Computed values

According to r²SCAN, hcp iron (remark: has imaginary modes; without LO-TO splitting) has a top optical phonon of 322 cm⁻¹.

According to GGA-PBEsol, tetragonal Lu2Pd2PBiO2 in P4mm, No. 99 (remark: without LO-TO splitting) has a top optical phonon of 538 cm⁻¹.

At the GGA-PBEsol level, monoclinic InHg2Se in C2/m, No. 12 (remark: without LO-TO splitting) shows a top optical phonon of 195 cm⁻¹.

At the rVV10 level, trigonal WHf3Se5Te3 in P3m1, No. 156 (remark: without LO-TO splitting) shows a top optical phonon of 218 cm⁻¹.

At the HSE level, cubic NiWTi2 in Fm-3m, No. 225 (+0.5% uniaxial deformation along [001]) (remark: without LO-TO splitting) shows a top optical phonon of 283 cm⁻¹.

At the r2SCAN+rVV10 level, monoclinic ordered In0.5Al0.5S in C2/c, No. 15 (remark: without LO-TO splitting) shows a top optical phonon of 509 cm⁻¹.

At the GGA-PBEsol level, NiAs-type CuSn (+1% (0001) biaxial strain) (remark: without LO-TO splitting) shows a top optical phonon of 240 cm⁻¹.

At the r²SCAN level, Nb5Al3 in Cmmm (on the lattice of Nb5In3) (remark: without LO-TO splitting) shows a top optical phonon of 270 cm⁻¹.

At the GGA-PBEsol level, orthorhombic PtAuMoTa in Pmmm, No. 47 (in the TaMoRhPt lattice) (remark: without LO-TO splitting) shows a top optical phonon of 224 cm⁻¹.

According to PET-OMAD-S (machine-learned potential), half-Heusler NbIrGe in F-43m (remark: without LO-TO splitting) has a top optical phonon of 213 cm⁻¹.

At the r²SCAN level, monoclinic GaCsHP3O10 in C2, No. 5 (remark: has imaginary modes; without LO-TO splitting) shows a top optical phonon of 1347 cm⁻¹.

According to GGA-PBEsol, orthorhombic Ge5Si2C in Cmm2, No. 35 (remark: without LO-TO splitting) has a top optical phonon of 585 cm⁻¹.

At the DFT-LDA level, Sb2S2Se in R-3m (-1.5% biaxial strain in the (0001) plane) (remark: doubtful: it relaxed to a cell whose proportions differ from the given one's by over 8%; without LO-TO splitting) shows a top optical phonon of 288 cm⁻¹.

According to r²SCAN, orthorhombic GeSi5 in Imm2, No. 44 (remark: without LO-TO splitting) has a top optical phonon of 509 cm⁻¹.

According to r²SCAN, cubic AgTeF6 in Fm-3m, No. 225 (remark: without LO-TO splitting) has a top optical phonon of 461 cm⁻¹.

At the r²SCAN level, L12 Pd3Fe in Pm-3m, No. 221 (remark: without LO-TO splitting) shows a top optical phonon of 218 cm⁻¹.